Crystal & Symmetry & Case & Theory & Frequency at 50% cumulative lattice thermal conductivity for 100 nm grains [cm-1] & Frequency at 90% cumulative lattice thermal conductivity for 100 nm grains [cm-1] \\
\hline
trigonal Sr10(PO4)6S & #147 & calculated at 300 K & DFT (r2SCAN) & 67 & 163 \\